DFT results

orthorhombic Sc2Se3 in Fddd, orthorhombic by r2SCAN meta-GGA => α_V/3 at 100 K 8.0 ppm/°C, α_V/3 at 200 K 11.2 ppm/°C, α_V/3 at room temperature 12.1 ppm/°C, α_V/3 at 400 K 12.4 ppm/°C, α_V/3 at 500 K 12.5 ppm/°C, α_V/3 at 700 K 12.7 ppm/°C
hexagonal Al5C3N in P63/mmc, hexagonal by r2SCAN meta-GGA => α_V/3 at 1000 K 9.2 ppm/°C
wurtz-stannite Cu2FeSiS4 by r2SCAN meta-GGA => α_V/3 at 1000 K 10.0 ppm/°C, α_V/3 at 1300 K 10.1 ppm/°C
tetragonal Ta4N5 in I4/m, tetragonal by r2SCAN meta-GGA => α_V/3 at 100 K 2.8 ppm/°C, α_V/3 at 200 K 4.4 ppm/°C, α_V/3 at room temperature 5.5 ppm/°C, α_V/3 at 400 K 6.1 ppm/°C, α_V/3 at 500 K 6.5 ppm/°C, α_V/3 at 700 K 6.8 ppm/°C
alpha-B by r2SCAN meta-GGA => α_V/3 at 100 K 0.3 ppm/°C, α_V/3 at 200 K 1.8 ppm/°C, α_V/3 at room temperature 3.6 ppm/°C, α_V/3 at 400 K 4.9 ppm/°C, α_V/3 at 500 K 5.9 ppm/°C, α_V/3 at 700 K 6.9 ppm/°C; vs experimental value: B (β, R-3m): linear thermal expansion coefficient = 5 10⁻⁶/K (273 to 373 K)
orthorhombic NbNiGe in Pnma, orthorhombic by r2SCAN meta-GGA => α_V/3 at 1000 K 9.6 ppm/°C, α_V/3 at 1300 K 9.7 ppm/°C
MoGe2 in Pnma by r2SCAN meta-GGA => α_V/3 at 1000 K 8.5 ppm/°C, α_V/3 at 1300 K 8.5 ppm/°C
cubic TiTa3C4 in Pm-3m, cubic by r2SCAN meta-GGA => α_V/3 at 100 K 2.9 ppm/°C, α_V/3 at 200 K 4.7 ppm/°C, α_V/3 at room temperature 5.8 ppm/°C, α_V/3 at 400 K 6.4 ppm/°C, α_V/3 at 500 K 6.7 ppm/°C, α_V/3 at 700 K 7.1 ppm/°C